With DFT-r2SCAN, we obtain for Ir₃PdSn₄Sr₂ (P4̄m2) a resistivity times mean free path along worst axis of 44.3 ×10⁻¹⁶ Ω m².